Simulation summary

Within DD-RSH-CAM with spin-orbit coupling, As3GaSiZn (space group Cm) is found to have a calculated bandgap difference (lowest direct − fundamental, DD-RSH-CAM) of 0.20 eV.
calcite-type CMgO3 was studied in DD-RSH-CAM, where its calculated bandgap difference (lowest direct − fundamental, DD-RSH-CAM) equals 0.44 eV.
rock-salt SrSe (space group Fm-3m) was studied in DD-RSH-CAM with spin-orbit coupling, where its calculated bandgap difference (lowest direct − fundamental, DD-RSH-CAM) equals 0.66 eV.
Within DD-RSH-CAM, NaLiS (space group P63/mmc) is found to have a calculated bandgap difference (lowest direct − fundamental, DD-RSH-CAM) of 0.00 eV.